Calculated properties

We ran WC on Mg2CuZnO4 (space group R3m) and found that its volume of the unit cell (hexagonal axes, Z = 3) is 229.0 Å³.

We ran PBEsol on κ-Al2O3 and found that its unit-cell volume is 361.7 Å³ and its number of formula units Z is 8.

We ran r²SCAN on defect chalcopyrite HgGa2Te4 (space group I-4) and found that its unit cell volume (14 atoms) is 458.0 Å³ and its volume per atom is 32.71 Å³.

We ran r²SCAN on InAl2As2Sb (space group Pm) and found that its conventional cell volume is 318.7 Å³, its number of atoms in the cell is 12 and its volume per atom is 26.56 Å³.

We ran r²SCAN on CuCr3S5 (space group Pna21) and found that its cell volume V is 609.8 Å³ and its number of atoms in the cell is 36.

We ran HSE06 on Nb3Al5 (space group Fmm2) and found that its unit-cell volume is 533.3 Å³ and its number of atoms in the cell is 32.

When YZn3Ga4 (space group P4/mmm) is calculated with HSE06, the unit cell volume is 146.9 Å³ and the number of formula units Z is 1.

We ran r²SCAN on Ag2Au8Al3 (space group Cmmm) and found that its unit-cell volume (26 atoms) is 484.9 Å³.

When Na2BaSnS4 (space group I-42m) is calculated with HSE06, the volume of the conventional unit cell (Z = 2) is 427.5 Å³.

We ran r2SCAN+U on NiTcF6 (space group R-3) and found that its unit cell volume (hexagonal axes, 24 atoms) is 303.8 Å³ and its volume per atom is 12.66 Å³.

We ran PBE on CuGaBr4 (space group I-4) and found that its unit cell volume (12 atoms) is 402.0 Å³.

When Ag2HgGeO2Te2 (space group C2) is calculated with r²SCAN, the cell volume (Z = 2) is 348.6 Å³.

We ran r²SCAN on Ba2CdS3 (space group Pnma) and found that its unit cell volume is 687.1 Å³ and its number of atoms in the cell is 24.

We ran revTPSS on OsIrAl3 (space group Cmcm) and found that its unit cell volume (20 atoms) is 271.8 Å³ and its volume per atom is 13.59 Å³.

When BaAl2HfO6 (space group Imm2) is calculated with PBE, the cell volume V (Z = 2) is 225.7 Å³.

When InPaO4 (space group I41/a) is calculated with r²SCAN, the unit cell volume is 307.9 Å³, the number of formula units Z is 4 and the volume per atom is 12.83 Å³.

When Ba2NiNbO6 (space group Fm-3m) is calculated with r2SCAN+U, the unit cell volume (Z = 4) is 522.8 Å³.

We ran r2SCAN+SOC on Cu3Ir4Sn2 (space group P-3m1) and found that its conventional cell volume is 132.2 Å³, its number of atoms in the cell is 9 and its volume per atom is 14.68 Å³.

We ran r²SCAN on KMn2Cr2O8 (space group Cm) and found that its unit-cell volume (Z = 2) is 274.6 Å³.

When Hf2RuSi2 (space group Immm) is calculated with r²SCAN, the cell volume V (10 atoms) is 162.1 Å³.

When NbSb (space group P-6m2) is calculated with r²SCAN, the unit-cell volume (Z = 1) is 42.42 Å³.

We ran PBEsol on Sn2BiAsSe5 (space group Cmc21) and found that its volume of the unit cell (36 atoms) is 978.0 Å³.

We ran r2SCAN+rVV10 on Ir8Cu (space group I4/mmm) and found that its cell volume (Z = 2) is 250.1 Å³ and its volume per atom is 13.89 Å³.

We ran r2SCAN+U on Fe2O(PO4) (space group P4122) and found that its conventional cell volume is 360.3 Å³ and its number of atoms in the cell is 32.